Computed values

With PBE0, we obtain for the Y–Ga complex (YAl–GaAl) in w-aluminum nitride a binding energy (positive if they attract) (Ga_Al(0) + Y_Al(+1) → Ga_Al–Y_Al(+1)) of 0.01 eV and a binding energy (positive if they attract) (Ga_Al(0) + Y_Al(0) → Ga_Al–Y_Al(0)) of -0.01 eV.

Calculations on Cl on O's site next to interstitial O in monoclinic ZrO2 (P21/c) with HSE06 hybrid DFT (remark: Cl_O–O_i(+5) has rearranged away from the named sites; the host may rearrange around Cl_O–O_i(+5); Cl_O–O_i(+5) may not be converged; the host may rearrange around Cl_O(+3)) yield a binding energy (positive if they attract) (Fermi level at the host's own trapped hole's level) of 0.05 eV.

Calculations on Mg on Al's site next to N on O's site in alpha-Al2O3 (R-3c) with PBE0 yield a binding energy (positive if they attract) (Mg_Al(0) + N_O(+3) → Mg_Al–N_O(+3)) of 2.05 eV, a binding energy (positive if they attract) (Mg_Al(-1) + N_O(+3) → Mg_Al–N_O(+2)) of 1.73 eV, a binding energy (positive if they attract) (Mg_Al(-1) + N_O(+2) → Mg_Al–N_O(+1)) of 1.18 eV, a binding energy (positive if they attract) (Mg_Al(-1) + N_O(+1) → Mg_Al–N_O(0)) of 0.68 eV and a binding energy (positive if they attract) (Mg_Al(-1) + N_O(0) → Mg_Al–N_O(-1)) of 0.02 eV.

Calculations on the vacancy–Sr complex (VO–SrHf) in baddeleyite-type hafnia with HSE06 hybrid DFT yield a binding energy (positive if they attract) (Sr_Hf(-2) + v_O(+2) → Sr_Hf–v_O(0)) of 1.98 eV, a binding energy (positive if they attract) (Sr_Hf(-2) + v_O(+1) → Sr_Hf–v_O(-1)) of 1.26 eV and a binding energy (positive if they attract) (Sr_Hf(-2) + v_O(0) → Sr_Hf–v_O(-2)) of 0.35 eV.

Calculations on the Se–In complex (SeAs–InGa) in ZB gallium arsenide with HSE06 hybrid DFT yield a binding energy (positive if they attract) (Fermi level at the valence band's top) of 0.09 eV, a binding energy (positive if they attract) (Fermi level at mid-gap) of 0.09 eV, a binding energy (positive if they attract) (Fermi level at the conduction band's bottom) of 0.09 eV and a binding energy (positive if they attract) (between neutral defects) of 0.09 eV.

With HSE06 hybrid DFT, we obtain for the Na–Zn complex (Na_i–Zn_Si) in diamond cubic silicon (Fd-3m) a binding energy (positive if they attract) (Fermi level at the valence band's top) of 0.51 eV, a binding energy (positive if they attract) (Fermi level at mid-gap) of 1.11 eV, a binding energy (positive if they attract) (Fermi level at the conduction band's bottom) of 1.17 eV and a binding energy (positive if they attract) (between neutral defects) of 1.65 eV.

With r2SCAN meta-GGA, we obtain for Sc on Si's site next to Si on C's site in 4H-SiC (P63mc) a binding energy (positive if they attract) (Sc_Si(0) + Si_C(+1) → Sc_Si–Si_C(+1)) of 0.93 eV, a binding energy (positive if they attract) (Sc_Si(0) + Si_C(0) → Sc_Si–Si_C(0)) of 0.55 eV and a binding energy (positive if they attract) (Sc_Si(-1) + Si_C(0) → Sc_Si–Si_C(-1)) of -0.30 eV.

With HSE06 hybrid DFT, we obtain for the vacancy–P complex (VO–PSi) in zircon-type hafnium silicate (remark: some electrons of P_Si(-5) may be the host's own; P_Si(-5) may not be converged; some electrons of v_O(-3) may be the host's own) a binding energy (positive if they attract) (Fermi level at the conduction band's bottom) of -0.80 eV.